Calculated properties

r²SCAN run on orthorhombic Ca₂AuZn₅ intermetallic (Cmcm, orthorhombic) finished: DOS at EF = 0.43 per eV per atom